DFT results

According to DFT-PBE, monoclinic intermetallic PtPdFe$_{2}$ (No. 12) has a unit cell volume (8 atoms) of 113.2 Å³. According to BEEF-vdW, rhombohedral scandium indium telluride ScInTe$_{2}$ (No. 166) has a unit cell volume (hexagonal axes) of 388.2 Å³, a number of atoms in the cell of 12 and a volume per atom of 32.35 Å³. At the DFT-PBEsol level, Hg2AsBr (P3m1) shows a unit cell volume (Z = 1) of 109.1 Å³. According to DFT-r2SCAN, orthorhombic intermetallic YbAuIn$_{4}$ (No. 63) has a unit cell volume (24 atoms) of 579.8 Å³ and a volume per atom of 24.16 Å³. According to DFT-r2SCAN, α-NaAlO$_{2}$ has a unit cell volume (hexagonal axes) of 112.2 Å³ and a number of formula units Z of 3. According to r2SCAN+rVV10, monoclinic potassium yttrium chromium selenide K$_{2}$YCrSe$_{4}$ (No. 10) has a unit cell volume (Z = 1) of 208.0 Å³. According to DFT-PBEsol, rhombohedral intermetallic BaNi$_{2}$Ga (No. 166) has a unit cell volume (hexagonal axes, Z = 3) of 244.9 Å³. According to r2SCAN+U, Fe2P2O7 (P-1) has a unit cell volume of 123.3 Å³ and a number of atoms in the cell of 11. At the DFT-r2SCAN level, Ga3Al3N5As (P3m1) shows a unit cell volume (12 atoms) of 149.8 Å³. At the PBEsol+D3 level, tetragonal Li$_{4}$NF (No. 88) shows a unit cell volume of 229.1 Å³ and a number of formula units Z of 4. At the DFT (LDA) level, tetragonal tantalum chromium tungsten nitride Ta$_{2}$CrWN$_{2}$ (No. 99) shows a unit cell volume (6 atoms) of 68.17 Å³. According to DFT-r2SCAN, hexagonal molybdenum indium gallium carbide Mo$_{4}$InGaC$_{2}$ (No. 187) has a unit cell volume of 111.4 Å³ and a number of formula units Z of 1.